DFT results

With HSE06, we obtain for Cu3IrZn8 (Pm-3m) a unit-cell volume (Z = 1) of 198.7 Å³.